* Ca7Si2Bi2 in R-3m, temperature: 900, bands: hse06, carriers: holes, doping: 19: AMSET without the carriers' screening of phonons (r²SCAN's bands fitted to HSE06's, with spin-orbit coupling) relative contribution of polar optical phonons to hole scattering in the pure crystal at 900 K 86 %, Fröhlich scattering rate for holes in the pristine material at 900 K 360.5 per ps, AMSET electrical conductivity at 900 K for a hole concentration of 10¹⁹ cm⁻³ 3 S/cm